Calculated properties

aluminum nitride [#160] / r²SCAN (remark: signs depend on the cell's orientation) / piezoelectric modulus d15 2.5 pC/N / piezoelectric modulus d22 -0.2 pC/N / piezoelectric modulus d31 1.1 pC/N / piezoelectric modulus d33 -2.5 pC/N
CsClO3 [R3m] / r²SCAN (remark: signs depend on the cell's orientation) / piezoelectric modulus d15 -10.3 pC/N / piezoelectric modulus d22 2.3 pC/N / piezoelectric modulus d31 -0.4 pC/N / piezoelectric modulus d33 -4.3 pC/N